First-principles data

r2SCAN+rVV10 predicts that the OsO2(101) (rutile type)/Pd(111) interface has a separation work of 2.19 J/m2, a work of adhesion (limited to the metal's work of cohesion) of 2.19 J/m2, an angle of contact of 81 deg and an interface distance d_int of 1.81 angstrom.
r2SCAN+rVV10 gives a film of cubic GaN(110) on In4Te3(100), fit 2 an ideal work of separation (W_sep) of 1.19 J/m2, a closest atomic contact across the interface of 2.23 angstrom and an interfacial dipole of -0.456 eV.
r2SCAN+rVV10 gives a film of LaOCl(001) on MoSe2(0001) an ideal work of separation (W_sep) of 0.253 J/m2, a closest atomic contact across the interface of 3.57 angstrom and an interfacial dipole of 0.0108 eV.
r2SCAN+rVV10 predicts that a film of Sb2S3(100) on MoO3(100) has an ideal work of separation (W_sep) of 0.203 J/m2, a closest atomic contact across the interface of 3.00 angstrom and an interfacial dipole of -0.916 eV.